## LuIr<sub>2</sub> (R-3m)
GGA-PBE results
volume of the conventional unit cell (hexagonal axes, Z = 18): 952.0 Å³

## Sr2TiSiO6 (P212121)
r²SCAN results
volume of the conventional unit cell: 1082 Å³
number of formula units Z: 8
volume per atom: 13.52 Å³

## FeSnF<sub>4</sub> (Cmmm)
revPBE results
volume of the conventional unit cell (12 atoms): 197.7 Å³

## Fe<sub>9</sub>Pt<sub>2</sub>Pd (P4/mmm)
EAM (force field) results
volume of the conventional unit cell (Z = 1): 146.1 Å³
volume per atom: 12.17 Å³

## CsKNH<sub>5</sub> (Cm)
r²SCAN results
volume of the conventional unit cell (16 atoms): 289.3 Å³

## C<sub>2</sub>SF<sub>6</sub> (P2<sub>1</sub>/m)
r²SCAN+D4 results
volume of the conventional unit cell: 242.8 Å³
number of formula units Z: 2
volume per atom: 13.49 Å³

## Si (Ia-3)
GGA-PBE results
volume of the conventional unit cell: 295.5 Å³
number of atoms in the cell: 16

## Hf<sub>3</sub>VWC<sub>5</sub> (R3m)
AM05 results
volume of the conventional unit cell (hexagonal axes): 329.4 Å³
number of atoms in the cell: 30
volume per atom: 10.98 Å³

## ZrSc<sub>2</sub>Ti<sub>3</sub>Sn<sub>3</sub> (Amm2)
PET-MAD-S 1.6 (machine-learned potential) results
remark: doubtful: it relaxed to a cell whose proportions differ from the given one's by over 8%
volume of the conventional unit cell: 385.8 Å³
number of formula units Z: 2

## MgMoF<sub>6</sub> (R-3)
r²SCAN results
remark: doubtful: it relaxed to a cell whose proportions differ from the given one's by over 8%
volume of the conventional unit cell (hexagonal axes): 319.7 Å³
number of atoms in the cell: 24

## MoB<sub>2</sub>O<sub>4</sub> (I-42d)
r²SCAN+U results
volume of the conventional unit cell (84 atoms): 845.9 Å³

## KBr (potassium bromide) (Pm-3m)
r²SCAN results
volume of the conventional unit cell: 62.86 Å³
number of formula units Z: 1

## PdIn<sub>2</sub> (I4/mcm)
HSE12s results
volume of the conventional unit cell: 247.2 Å³
number of formula units Z: 4

## PtNiGe<sub>2</sub> (Pmc2<sub>1</sub>)
PET-OMat-S (machine-learned potential) results
volume of the conventional unit cell (Z = 2): 121.9 Å³

## Mn<sub>3</sub>TeO<sub>6</sub> (manganese orthotellurate) (R-3)
r²SCAN+U results
volume of the conventional unit cell (hexagonal axes): 732.6 Å³
number of atoms in the cell: 60

## In<sub>4</sub>AlGa<sub>3</sub>N<sub>7</sub>P (Pm)
GFN1-xTB (tight binding) results
volume of the conventional unit cell: 254.6 Å³
number of atoms in the cell: 16

## Ga<sub>2</sub>Te<sub>2</sub>S<sub>3</sub> (C2/m)
DFT-LDA results
volume of the conventional unit cell (14 atoms): 333.9 Å³

## Ir2CoAl (P3m1)
PET-OMat-S (machine-learned potential) results
volume of the conventional unit cell (4 atoms): 54.12 Å³

## K<sub>2</sub>ZnZrSe<sub>4</sub> (F-43m)
SevenNet-0 (machine-learned potential) results
volume of the conventional unit cell (32 atoms): 1398 Å³

## ScBi2TiO6 (R3)
GGA-PBE results
volume of the conventional unit cell (hexagonal axes): 398.2 Å³
number of formula units Z: 3

## YRh2PtB (P4/mmm)
r²SCAN results
volume of the conventional unit cell (5 atoms): 74.71 Å³

## Sb2S3 (C2/m)
PBE+D3(BJ) results
volume of the conventional unit cell: 478.2 Å³
number of atoms in the cell: 20

## BiSbS<sub>2</sub>I<sub>2</sub> (Pmn2<sub>1</sub>)
DFT-LDA results
volume of the conventional unit cell (Z = 2): 336.3 Å³

## KNiPdBr6 (C2)
r²SCAN+U+rVV10 results
volume of the conventional unit cell: 537.3 Å³
number of formula units Z: 2